DFT results

We ran DFT-r2SCAN on BaAg2In in R-3m and found that its states at the Fermi level per eV per atom of its element (Ba 5d) is 0.56, its states at the Fermi level per eV per atom of its element (Ag 4d) is 0.060, its states at the Fermi level per eV per atom of its element (In 5s) is 0.045 and its states at the Fermi level per eV per atom of its element (In 5p) is 0.97.
When Mn₁₂SiP₃ in P1 is calculated with DFT-r2SCAN, the states at the Fermi level per eV per atom of its element (Mn 3d) is 0.64, the states at the Fermi level per eV per atom of its element (Si 3p) is 0.34 and the states at the Fermi level per eV per atom of its element (P 3p) is 0.18.
When Sc₅NiIn₄ in P4/mmm is calculated with DFT-r2SCAN, the states at the Fermi level per eV per atom of its element (Sc 3d) is 0.70, the states at the Fermi level per eV per atom of its element (Ni 3d) is 0.38, the states at the Fermi level per eV per atom of its element (In 5s) is 0.023 and the states at the Fermi level per eV per atom of its element (In 5p) is 0.22.
We ran DFT-r2SCAN on TiVAl₂ in I4/mmm and found that its states at the Fermi level per eV per atom of its element (Ti 3d) is 0.59, its states at the Fermi level per eV per atom of its element (V 3d) is 0.80 and its states at the Fermi level per eV per atom of its element (Al 3p) is 0.14.
We ran DFT-r2SCAN on LaPd₄Ga₂Al in R3̄m and found that its states at the Fermi level per eV per atom of its element (La 5d) is 0.86, its states at the Fermi level per eV per atom of its element (La 4f) is 0.084, its states at the Fermi level per eV per atom of its element (Pd 4d) is 0.24, its states at the Fermi level per eV per atom of its element (Ga 4s) is 0.073, its states at the Fermi level per eV per atom of its element (Ga 4p) is 0.51 and its states at the Fermi level per eV per atom of its element (Al 3p) is 0.31.
We ran DFT-r2SCAN on Cu₇Cd₄As in Pnnm and found that its states at the Fermi level per eV per atom of its element (Cu 3d) is 0.078, its states at the Fermi level per eV per atom of its element (Cd 4d) is 0.006, its states at the Fermi level per eV per atom of its element (As 4s) is 0.055 and its states at the Fermi level per eV per atom of its element (As 4p) is 0.25.
We ran r2SCAN+rVV10 on Rb₃MgPa₃S₈ in R3̄m and found that its states at the Fermi level per eV per atom of its element (Pa 6d) is 0.70, its states at the Fermi level per eV per atom of its element (Pa 5f) is 1.47 and its states at the Fermi level per eV per atom of its element (S 3p) is 0.063.
When Ce6Mg23P in Fm-3m is calculated with DFT-r2SCAN, the states at the Fermi level per eV per atom of its element (Ce 5d) is 1.19, the states at the Fermi level per eV per atom of its element (Ce 4f) is 0.39 and the states at the Fermi level per eV per atom of its element (P 3p) is 0.054.
We ran DFT-r2SCAN on Ti3Pd2Zn in P4mm and found that its states at the Fermi level per eV per atom of its element (Ti 3d) is 0.88, its states at the Fermi level per eV per atom of its element (Pd 4d) is 0.22 and its states at the Fermi level per eV per atom of its element (Zn 3d) is 0.011.
We ran DFT-r2SCAN on Y₄InSi in P2₁/m and found that its states at the Fermi level per eV per atom of its element (Y 4d) is 0.71, its states at the Fermi level per eV per atom of its element (In 5s) is 0.020, its states at the Fermi level per eV per atom of its element (In 5p) is 0.24 and its states at the Fermi level per eV per atom of its element (Si 3p) is 0.11.
When CuZn₄Al in Fmmm is calculated with DFT-r2SCAN, the states at the Fermi level per eV per atom of its element (Cu 3d) is 0.048, the states at the Fermi level per eV per atom of its element (Zn 3d) is 0.006 and the states at the Fermi level per eV per atom of its element (Al 3p) is 0.27.
We ran DFT-r2SCAN on Ca₅Pd₂Au in I4/mcm and found that its states at the Fermi level per eV per atom of its element (Ca 3d) is 0.47, its states at the Fermi level per eV per atom of its element (Pd 4d) is 0.088 and its states at the Fermi level per eV per atom of its element (Au 5d) is 0.040.
We ran DFT-r2SCAN on Ba2Fe4CP3 in Amm2 and found that its states at the Fermi level per eV per atom of its element (Ba 5d) is 0.18, its states at the Fermi level per eV per atom of its element (Fe 3d) is 0.55, its states at the Fermi level per eV per atom of its element (C 2p) is 0.13 and its states at the Fermi level per eV per atom of its element (P 3p) is 0.12.
When Ba₂Sr₃Al₅Sn in P6̄m2 is calculated with DFT-r2SCAN, the states at the Fermi level per eV per atom of its element (Ba 5d) is 0.43, the states at the Fermi level per eV per atom of its element (Sr 4d) is 0.23, the states at the Fermi level per eV per atom of its element (Al 3p) is 0.33, the states at the Fermi level per eV per atom of its element (Sn 5s) is 0.006 and the states at the Fermi level per eV per atom of its element (Sn 5p) is 0.46.
We ran DFT-r2SCAN on Ti₃V₂B₆ in Cmmm and found that its states at the Fermi level per eV per atom of its element (Ti 3d) is 0.59, its states at the Fermi level per eV per atom of its element (V 3d) is 1.07 and its states at the Fermi level per eV per atom of its element (B 2p) is 0.062.
We ran DFT-r2SCAN on LuNi₄P₂ in P4₂/mnm and found that its states at the Fermi level per eV per atom of its element (Lu 5d) is 0.49, its states at the Fermi level per eV per atom of its element (Lu 4f) is 0.004, its states at the Fermi level per eV per atom of its element (Ni 3d) is 0.78 and its states at the Fermi level per eV per atom of its element (P 3p) is 0.36.
We ran DFT-r2SCAN on Co₅Ga₃Sn₂ in Cmcm and found that its states at the Fermi level per eV per atom of its element (Co 3d) is 0.88, its states at the Fermi level per eV per atom of its element (Ga 4s) is 0.035, its states at the Fermi level per eV per atom of its element (Ga 4p) is 0.17, its states at the Fermi level per eV per atom of its element (Sn 5s) is 0.032 and its states at the Fermi level per eV per atom of its element (Sn 5p) is 0.23.
We ran DFT-r2SCAN on Ti₄GaSi in P4/mcc and found that its states at the Fermi level per eV per atom of its element (Ti 3d) is 0.90, its states at the Fermi level per eV per atom of its element (Ga 4s) is 0.012, its states at the Fermi level per eV per atom of its element (Ga 4p) is 0.26 and its states at the Fermi level per eV per atom of its element (Si 3p) is 0.11.
We ran r2SCAN+U on RbCe₂Br₈ in P1̄ and found that its states at the Fermi level per eV per atom of its element (Ce 5d) is 0.006, its states at the Fermi level per eV per atom of its element (Ce 4f) is 4.38 and its states at the Fermi level per eV per atom of its element (Br 4p) is 0.071.
When Mg₂CoIn₃ in P6₃/mmc is calculated with DFT-r2SCAN, the states at the Fermi level per eV per atom of its element (Co 3d) is 0.98, the states at the Fermi level per eV per atom of its element (In 5s) is 0.050 and the states at the Fermi level per eV per atom of its element (In 5p) is 0.29.
When Ca₂Pd₄GaAl₃ in P4̄m2 is calculated with DFT-r2SCAN, the states at the Fermi level per eV per atom of its element (Ca 3d) is 0.38, the states at the Fermi level per eV per atom of its element (Pd 4d) is 0.21, the states at the Fermi level per eV per atom of its element (Ga 4s) is 0.048, the states at the Fermi level per eV per atom of its element (Ga 4p) is 0.54 and the states at the Fermi level per eV per atom of its element (Al 3p) is 0.49.
When Nb₆Mo₃Rh in P2₁/m is calculated with DFT-r2SCAN, the states at the Fermi level per eV per atom of its element (Nb 4d) is 0.53, the states at the Fermi level per eV per atom of its element (Mo 4d) is 0.57 and the states at the Fermi level per eV per atom of its element (Rh 4d) is 0.48.
We ran DFT-r2SCAN on CaHfCu₁₀ in Pmmm and found that its states at the Fermi level per eV per atom of its element (Ca 3d) is 0.40, its states at the Fermi level per eV per atom of its element (Hf 5d) is 1.67 and its states at the Fermi level per eV per atom of its element (Cu 3d) is 0.16.
When PuNi3-type YNi₃ is calculated with DFT-r2SCAN, the states at the Fermi level per eV per atom of its element (Y 4d) is 0.42 and the states at the Fermi level per eV per atom of its element (Ni 3d) is 0.66.
We ran DFT-r2SCAN on BaMoFeP₂ in I4̄m2 and found that its states at the Fermi level per eV per atom of its element (Ba 5d) is 0.19, its states at the Fermi level per eV per atom of its element (Mo 4d) is 0.70, its states at the Fermi level per eV per atom of its element (Fe 3d) is 0.56 and its states at the Fermi level per eV per atom of its element (P 3p) is 0.13.
We ran DFT-r2SCAN on Ag5ZnGa in P4/mmm and found that its states at the Fermi level per eV per atom of its element (Ag 4d) is 0.061, its states at the Fermi level per eV per atom of its element (Zn 3d) is 0.007, its states at the Fermi level per eV per atom of its element (Ga 4s) is 0.12 and its states at the Fermi level per eV per atom of its element (Ga 4p) is 0.77.
When LaRuPdSi2 in I-4m2 is calculated with DFT-r2SCAN, the states at the Fermi level per eV per atom of its element (La 5d) is 0.74, the states at the Fermi level per eV per atom of its element (La 4f) is 0.079, the states at the Fermi level per eV per atom of its element (Ru 4d) is 0.71, the states at the Fermi level per eV per atom of its element (Pd 4d) is 0.23 and the states at the Fermi level per eV per atom of its element (Si 3p) is 0.27.
When Rh₄Ge₃P in Pm is calculated with DFT-r2SCAN, the states at the Fermi level per eV per atom of its element (Rh 4d) is 0.28, the states at the Fermi level per eV per atom of its element (Ge 4s) is 0.026, the states at the Fermi level per eV per atom of its element (Ge 4p) is 0.17 and the states at the Fermi level per eV per atom of its element (P 3p) is 0.15.
When BaAl2 in Fd-3m is calculated with DFT-r2SCAN, the states at the Fermi level per eV per atom of its element (Ba 5d) is 0.51 and the states at the Fermi level per eV per atom of its element (Al 3p) is 0.41.
We ran DFT-r2SCAN on Ta₃AsSe₃ in P6₃/m and found that its states at the Fermi level per eV per atom of its element (Ta 5d) is 0.64, its states at the Fermi level per eV per atom of its element (As 4s) is 0.004, its states at the Fermi level per eV per atom of its element (As 4p) is 0.14 and its states at the Fermi level per eV per atom of its element (Se 4p) is 0.10.
We ran r2SCAN+rVV10 on Sn₄SbTe₂Se in P2/m and found that its states at the Fermi level per eV per atom of its element (Se 4p) is 0.21.
When LaMgPd4Ga2 in R-3m is calculated with DFT-r2SCAN, the states at the Fermi level per eV per atom of its element (La 5d) is 0.82, the states at the Fermi level per eV per atom of its element (La 4f) is 0.080, the states at the Fermi level per eV per atom of its element (Pd 4d) is 0.20, the states at the Fermi level per eV per atom of its element (Ga 4s) is 0.071 and the states at the Fermi level per eV per atom of its element (Ga 4p) is 0.49.